DFT results

When SnTe (space group Pnma) is calculated with r2SCAN+rVV10 shifted to the HSE06 gap, the calculated absorption onset relative to the band gap is 0.69 eV, the E_onset (direct absorption, α = 10/μm) is 1.49 eV, the coefficient of direct absorption for 589 nm light is 49 per μm and the limiting efficiency of a 0.5-micrometre-thick solar cell based on the direct absorption spectrum is 8.0 %. We ran r2SCAN with spin–orbit coupling on conduction electrons in Pb₂TmSbO₆ (space group R3̄) and found that its Seebeck coefficient α for a doping density of 1e+18/cm³ at 600 K is -591 μV/K, its Seebeck coefficient α for a doping density of 1e+19/cm³ at 600 K is -394 μV/K, its Seebeck coefficient α for a doping density of 1e+20/cm³ at 600 K is -205 μV/K and its Seebeck coefficient α for a doping density of 1e+21/cm³ at 600 K is -67 μV/K. We ran DFT (r2SCAN) on NdNiSi₂ (space group Cmcm) and found that its critical temperature Tc (Coulomb pseudopotential μ* = 0.10, 4f moments excluded) is 0.79 K and its critical temperature Tc (Coulomb pseudopotential μ* = 0.16, 4f moments excluded) is 0.00 K. When FePt₁₂Zn₃ (space group P4/mmm) is calculated with DFT (r2SCAN), the 3d orbital population per Fe atom (occupied states) is 6.4, the Fe 3d-band center vs. EF (occupied states) is -4.13 eV, the 5d orbital population per Pt atom (occupied states) is 9.0, the Pt 5d-band center vs. EF (occupied states) is -3.44 eV, the 3d orbital population per Zn atom (occupied states) is 10 and the Zn 3d-band center vs. EF (occupied states) is -7.14 eV. When GaAl3Se4 (space group P3m1) is calculated with HSEsol, the magnetic moment per atom is 0.00 μ_B/atom. We ran hybrid DFT (HSE06) on FeAuF₆ (space group R3̄) (+1.6% isotropic strain within the (101̄0) plane) and found that its magnetic moment per atom is 0.38 μ_B/atom. We ran DFT (r2SCAN) on La8Zn2In (space group C2/m) and found that its 400–700 nm absorption cross section per volume of a sphere in water in the small-particle limit is 16 μm²/μm³ and its 700–1350 nm absorption cross section per volume of a sphere in water in the small-particle limit is 3.7 μm²/μm³. When BiGaO3 (space group Pcca) is calculated with DFT (r2SCAN), the single-crystal elastic constant C11 is 178 GPa, the single-crystal elastic constant C12 is 75.0 GPa, the single-crystal elastic constant C13 is 47.6 GPa, the single-crystal elastic constant C22 is 189 GPa, the single-crystal elastic constant C23 is 83.5 GPa and the single-crystal elastic constant C33 is 109 GPa. We ran DFT (r2SCAN) on MnPd₁₅Sn₄ (space group P4/mmm) (remark: the magnetic order is undecided) and found that its largest atom-resolved magnetic moment is 4.21 Bohr magnetons, its magnetisation μ0M is 0.18 T, its Fermi-level spin polarization magnitude is 6 % and its ferromagnetic stabilization energy relative to the lowest competing magnetic order is 0.0 meV per magnetic atom. We ran DFT (r2SCAN) on LaPtCuAl₅ (space group Imm2) and found that its 5d-projected local density of states at the Fermi level per eV per lanthanum atom is 0.55, its 4f-projected local density of states at the Fermi level per eV per lanthanum atom is 0.11, its 5d-projected local density of states at the Fermi level per eV per platinum atom is 0.14, its 3d-projected local density of states at the Fermi level per eV per copper atom is 0.092 and its 3p-projected local density of states at the Fermi level per eV per aluminum atom is 0.24. When the (100) surface plane of FrNa₂AsS₄ (space group I4̄2m) (t_film = 7.2 Å) is calculated with SCAN+rVV10, the calculated smallest valence-to-conduction band gap at the same k-point is 2.621 eV. We ran HSE06 with spin-orbit coupling where it matters, averaged at 300 K, over all directions on ZnAlAsSe (space group R3m) and found that its ⟨mh*⟩ (HSE06) is 0.50 m₀. When Cs2Te5 (space group Cmcm) is calculated with HSE06 with spin–orbit coupling, the S (undoped, τ ∝ 1/DOS, 600 K) is 49 μV/K and the S (undoped, τ ∝ 1/DOS, 900 K) is -66 μV/K. When BiCu₂O₂(PO₄) (space group Pnma) is calculated with DFT (r2SCAN), the ratio of bulk modulus to shear modulus is 2.33, the vl is 5.16 km/s, the S-wave velocity VS is 2.70 km/s, the Debye-averaged speed of sound is 3.02 km/s, the Debye temperature (ΘD) is 393 K and the κph,min is 1.1 W m⁻¹ K⁻¹. We ran DFT (r2SCAN) on Li3PdGa2Al3 (space group P-62m) and found that its bulk modulus is 71 GPa. We ran DFT (r2SCAN) on Ba₃Pd₂Al₉ (space group Immm) and found that its average interband ε₂ between 800 and 2500 nm is 29.